r2SCAN predicts that La$_{9}$YMg$_{2}$ in P4/mmm (remark: metallic, and in good metals electrons carry most of the heat) has a B/G of 1.53, a longitudinal sound velocity of 3.03 km s⁻¹, a shear wave velocity of 1.79 km s⁻¹, an average acoustic velocity of 1.98 km s⁻¹, a Debye temperature of 180 K and a minimum lattice thermal conductivity of 0.34 W/m·K.
r2SCAN gives CdGeAsP in Cc a B/G of 1.94, a longitudinal sound velocity of 4.73 km s⁻¹, a shear wave velocity of 2.62 km s⁻¹, an average acoustic velocity of 2.92 km s⁻¹, a Debye temperature of 302 K and a minimum lattice thermal conductivity of 0.67 W/m·K.
r2SCAN gives TbCo2B2 in I4/mmm (remark: metallic, and in good metals electrons carry most of the heat) a B/G of 1.38, a longitudinal sound velocity of 6.05 km s⁻¹, a shear wave velocity of 3.67 km s⁻¹, an average acoustic velocity of 4.06 km s⁻¹, a Debye temperature of 531 K and a minimum lattice thermal conductivity of 1.4 W/m·K.
r2SCAN predicts that Hf2NiGe2 in C2/m (remark: metallic, and in good metals electrons carry most of the heat) has a B/G of 1.96, a longitudinal sound velocity of 4.87 km s⁻¹, a shear wave velocity of 2.68 km s⁻¹, an average acoustic velocity of 2.99 km s⁻¹, a Debye temperature of 351 K and a minimum lattice thermal conductivity of 0.88 W/m·K.
r2SCAN gives apatite-type NaSr$_{3}$Gd(PO$_{4}$)$_{3}$F a B/G of 2.02, a longitudinal sound velocity of 5.55 km s⁻¹, a shear wave velocity of 3.03 km s⁻¹, an average acoustic velocity of 3.38 km s⁻¹, a Debye temperature of 423 K and a minimum lattice thermal conductivity of 1.1 W/m·K.
r2SCAN+rVV10 gives C$_{6}$H$_{8}$O$_{4}$Zn in P2/c a B/G of 3.09, a longitudinal sound velocity of 3.97 km s⁻¹, a shear wave velocity of 1.89 km s⁻¹, an average acoustic velocity of 2.13 km s⁻¹, a Debye temperature of 304 K and a minimum lattice thermal conductivity of 0.99 W/m·K.
r2SCAN+rVV10 gives IrIn$_{4}$S$_{2}$ in C2/m (remark: metallic, and in good metals electrons carry most of the heat) a B/G of 1.89, a longitudinal sound velocity of 3.31 km s⁻¹, a shear wave velocity of 1.84 km s⁻¹, an average acoustic velocity of 2.05 km s⁻¹, a Debye temperature of 213 K and a minimum lattice thermal conductivity of 0.47 W/m·K.
r2SCAN gives Mn$_{3}$Al in I4/mmm (remark: metallic, and in good metals electrons carry most of the heat) a B/G of 1.40, a longitudinal sound velocity of 5.73 km s⁻¹, a shear wave velocity of 3.47 km s⁻¹, an average acoustic velocity of 3.83 km s⁻¹, a Debye temperature of 480 K and a minimum lattice thermal conductivity of 1.2 W/m·K.
r2SCAN+U gives Mg$_{2}$NiTa$_{2}$O$_{8}$ in C2/c a B/G of 2.15, a longitudinal sound velocity of 6.11 km s⁻¹, a shear wave velocity of 3.27 km s⁻¹, an average acoustic velocity of 3.65 km s⁻¹, a Debye temperature of 489 K and a minimum lattice thermal conductivity of 1.4 W/m·K.
r2SCAN predicts that RhIrB in P2$_{1}$/m (remark: metallic, and in good metals electrons carry most of the heat) has a B/G of 2.59, a longitudinal sound velocity of 5.28 km s⁻¹, a shear wave velocity of 2.66 km s⁻¹, an average acoustic velocity of 2.99 km s⁻¹, a Debye temperature of 391 K and a minimum lattice thermal conductivity of 1.1 W/m·K.
r2SCAN gives CrAl10 in Fd-3m (remark: metallic, and in good metals electrons carry most of the heat) a B/G of 1.86, a longitudinal sound velocity of 7.24 km s⁻¹, a shear wave velocity of 4.05 km s⁻¹, an average acoustic velocity of 4.51 km s⁻¹, a Debye temperature of 527 K and a minimum lattice thermal conductivity of 1.3 W/m·K.
r2SCAN predicts that MgCo$_{2}$Sn$_{2}$ in Pmmn (remark: metallic, and in good metals electrons carry most of the heat) has a B/G of 1.45, a longitudinal sound velocity of 4.62 km s⁻¹, a shear wave velocity of 2.77 km s⁻¹, an average acoustic velocity of 3.07 km s⁻¹, a Debye temperature of 353 K and a minimum lattice thermal conductivity of 0.85 W/m·K.
r2SCAN predicts that ScZr$_{12}$Al$_{3}$ in P4/mmm (remark: metallic, and in good metals electrons carry most of the heat) has a B/G of 1.94, a longitudinal sound velocity of 5.24 km s⁻¹, a shear wave velocity of 2.90 km s⁻¹, an average acoustic velocity of 3.23 km s⁻¹, a Debye temperature of 345 K and a minimum lattice thermal conductivity of 0.79 W/m·K.
r2SCAN gives YMn6Al6 in Imm2 (remark: metallic, and in good metals electrons carry most of the heat) a B/G of 1.11, a longitudinal sound velocity of 6.37 km s⁻¹, a shear wave velocity of 4.07 km s⁻¹, an average acoustic velocity of 4.48 km s⁻¹, a Debye temperature of 533 K and a minimum lattice thermal conductivity of 1.3 W/m·K.
r2SCAN+rVV10 gives C$_{14}$H$_{10}$N$_{4}$ in P$\bar{1}$ a B/G of 2.38, a longitudinal sound velocity of 4.33 km s⁻¹, a shear wave velocity of 2.25 km s⁻¹, an average acoustic velocity of 2.52 km s⁻¹, a Debye temperature of 356 K and a minimum lattice thermal conductivity of 1.1 W/m·K.
r2SCAN gives Sc2GeO5 in C2/c a B/G of 2.28, a longitudinal sound velocity of 7.84 km s⁻¹, a shear wave velocity of 4.12 km s⁻¹, an average acoustic velocity of 4.61 km s⁻¹, a Debye temperature of 588 K and a minimum lattice thermal conductivity of 1.6 W/m·K.
r2SCAN+rVV10 predicts that C$_{9}$H$_{15}$N$_{9}$OZn in Cc has a B/G of 3.62, a longitudinal sound velocity of 4.21 km s⁻¹, a shear wave velocity of 1.89 km s⁻¹, an average acoustic velocity of 2.13 km s⁻¹, a Debye temperature of 302 K and a minimum lattice thermal conductivity of 1.0 W/m·K.
r2SCAN gives LiCa2ReN4 in P21/m a B/G of 2.78, a longitudinal sound velocity of 5.25 km s⁻¹, a shear wave velocity of 2.59 km s⁻¹, an average acoustic velocity of 2.91 km s⁻¹, a Debye temperature of 366 K and a minimum lattice thermal conductivity of 1.0 W/m·K.
r2SCAN+rVV10 predicts that C$_{26}$H$_{20}$Mn$_{2}$N$_{4}$O$_{12}$P$_{2}$ in P$\bar{1}$ has a B/G of 2.67, a longitudinal sound velocity of 3.87 km s⁻¹, a shear wave velocity of 1.93 km s⁻¹, an average acoustic velocity of 2.17 km s⁻¹, a Debye temperature of 298 K and a minimum lattice thermal conductivity of 0.92 W/m·K.
r2SCAN+rVV10 gives La$_{2}$GaSb$_{4}$ in P$\bar{4}$m2 (remark: metallic, and in good metals electrons carry most of the heat) a B/G of 1.91, a longitudinal sound velocity of 3.83 km s⁻¹, a shear wave velocity of 2.13 km s⁻¹, an average acoustic velocity of 2.37 km s⁻¹, a Debye temperature of 230 K and a minimum lattice thermal conductivity of 0.48 W/m·K.
r2SCAN predicts that Pt$_{3}$In$_{8}$Ga in Pm$\bar{3}$m (remark: metallic, and in good metals electrons carry most of the heat) has a B/G of 2.79, a longitudinal sound velocity of 3.67 km s⁻¹, a shear wave velocity of 1.81 km s⁻¹, an average acoustic velocity of 2.03 km s⁻¹, a Debye temperature of 215 K and a minimum lattice thermal conductivity of 0.51 W/m·K.
r2SCAN+U predicts that TiVO$_{4}$ in P2$_{1}$/c has a B/G of 2.02, a longitudinal sound velocity of 9.65 km s⁻¹, a shear wave velocity of 5.27 km s⁻¹, an average acoustic velocity of 5.88 km s⁻¹, a Debye temperature of 809 K and a minimum lattice thermal conductivity of 2.4 W/m·K.
r2SCAN gives HfFeB$_{4}$ in Cmmm (remark: metallic, and in good metals electrons carry most of the heat) a B/G of 1.16, a longitudinal sound velocity of 7.53 km s⁻¹, a shear wave velocity of 4.77 km s⁻¹, an average acoustic velocity of 5.24 km s⁻¹, a Debye temperature of 762 K and a minimum lattice thermal conductivity of 2.3 W/m·K.
r2SCAN predicts that Ba$_{3}$Fe$_{3}$N$_{5}$ in P$\bar{1}$ has a B/G of 2.23, a longitudinal sound velocity of 4.56 km s⁻¹, a shear wave velocity of 2.42 km s⁻¹, an average acoustic velocity of 2.70 km s⁻¹, a Debye temperature of 313 K and a minimum lattice thermal conductivity of 0.79 W/m·K.